First-principles data

Formula  Space group  Functional  Remark  Result
Nb4TaGaO12  Cmmm, orthorhombic  DFT (r2SCAN)  -  unit-cell volume 415.1 Å³; number of formula units Z 2
RuRhZnSn  F-43m  HSEsol  -  unit-cell volume (Z = 4) 230.6 Å³
ScZrIn  I4mm  HISS  -  unit-cell volume 137.5 Å³; number of atoms in the cell 6
Ni2GaSbO6  R3  DFT (r2SCAN)  -  unit-cell volume (hexagonal axes) 307.5 Å³; number of atoms in the cell 30
Cd2MgSbClI2  Pm, monoclinic  hybrid DFT (HSE06)  -  unit-cell volume (7 atoms) 269.5 Å³
CsGaTe2  I-42d  r²SCAN+rVV10  -  unit-cell volume 618.4 Å³; number of atoms in the cell 16; volume per atom 38.65 Å³
Mg16Zn16SeS31  Imm2  r²SCANh  -  unit-cell volume 2711 Å³; number of formula units Z 2; volume per atom 21.18 Å³
PtSeTe  P-3m1, trigonal  DFT-PBEsol  -  unit-cell volume 130.9 Å³; number of formula units Z 2; volume per atom 21.82 Å³
Cu3SrO4  Cmmm, orthorhombic  DFT (r2SCAN)  -  unit-cell volume 212.5 Å³; number of formula units Z 2
Pt2Nb2S7Te  Pm, monoclinic  rVV10  -  unit-cell volume (12 atoms) 264.3 Å³; volume per atom 22.02 Å³
PdYbSb  F-43m, cubic  LAK  -  unit-cell volume (12 atoms) 298.5 Å³
Th3B2C3  P2/m, monoclinic  DFT-PBEsol  -  unit-cell volume 123.6 Å³; number of formula units Z 1
rubidium copper trifluoride  P4/mbm, tetragonal  r²SCAN+rVV10  -  unit-cell volume (Z = 2) 138.3 Å³
Zn3Y  Pm-3m  PET-MAD-S 1.6 (machine-learned potential)  -  unit-cell volume (Z = 1) 75.29 Å³
V3Li2O5  P-1, triclinic  r²SCAN+U  -  unit-cell volume (Z = 2) 180.4 Å³
CsLiCl2  P4/nmm  PBE0  -  unit-cell volume 231.4 Å³; number of formula units Z 2
InAgNa2F6  Fm-3m, cubic  MACE-MPA-0+D3(BJ) (machine-learned potential)  -  unit-cell volume (Z = 4) 706.1 Å³
Sb2SSeI2  Pmn21, orthorhombic  SevenNet-0+D3(BJ) (machine-learned potential)  -  unit-cell volume (Z = 2) 361.0 Å³
Sc4Y2SiS5  C2/m, monoclinic  DFT (r2SCAN)  -  unit-cell volume 468.0 Å³; number of atoms in the cell 24; volume per atom 19.50 Å³
Ti2GeN  P63/mmc, hexagonal  MS-PBEl  -  unit-cell volume 102.6 Å³; number of formula units Z 2
marcasite-type ruthenium diantimonide  Pnnm, orthorhombic  optB88-vdW  -  unit-cell volume (6 atoms) 132.1 Å³
InCu6P3  P4/nmm, tetragonal  r²SCAN+rVV10  -  unit-cell volume (Z = 4) 574.8 Å³
AcBaO2I  I4mm, tetragonal  DFT (r2SCAN)  -  unit-cell volume 273.8 Å³; number of atoms in the cell 10
HfTaSi2  P21/m, monoclinic  PET-MAD-S 1.6 (machine-learned potential)  -  unit-cell volume 126.9 Å³; number of atoms in the cell 8; volume per atom 15.86 Å³
TmLiF4  P4/nbm, tetragonal  DFT (r2SCAN)  -  unit-cell volume (12 atoms) 134.8 Å³
Fe2HgS2  I4/mmm, tetragonal  DFT-PBEsol  -  unit-cell volume (Z = 2) 190.2 Å³
fluorite-type nickel disilicide  -  DFT (r2SCAN)  -  unit-cell volume (Z = 4) 156.1 Å³
Ti3Pd  I4/mmm  EAM (force field)  doubtful: it relaxed to a cell whose proportions differ from the given one's by over 8%  unit-cell volume 139.0 Å³; number of formula units Z 2; volume per atom 17.37 Å³
CdZnSSe  P-4m2  DFT (r2SCAN)  -  unit-cell volume 191.4 Å³; number of formula units Z 2
Ni2ScLaSi2  P-3m1, trigonal  DFT (r2SCAN)  -  unit-cell volume (6 atoms) 105.2 Å³
GaAgPdBa  R3m, rhombohedral  HISS+SOC  -  unit-cell volume (hexagonal axes, Z = 3) 305.1 Å³; volume per atom 25.42 Å³
GaAl2Sb3  I-4m2  DFT-PBE  -  unit-cell volume (12 atoms) 360.8 Å³